Calculated properties

When PtZn₅ (No. 65) is calculated with DFT-r2SCAN, the calculated electronic band gap E_g with SOC included is 0.00 eV.

We ran DFT-r2SCAN on Tb₅AgTl₄ (No. 123) (remark: 4f moments left out; the magnetic order is undecided) and found that its maximum atomic magnetic moment μ_max is 0.16 Bohr magnetons, its magnetization is 0.01 T, its absolute value of the spin polarization at E_F is 9 % and its min(E_non-FM) − E_FM is 4 meV per magnetic atom.

We ran DFT-PBEsol on Co₄PdRu₃ (No. 187) (remark: not the ground state) and found that its V/N is 12.1 Å³/atom.

We ran DFT-r2SCAN on MoPt₂Si₃ (No. 26) and found that its ρλ figure of merit along the worst transport axis is 50.3 ×10⁻¹⁶ Ω m².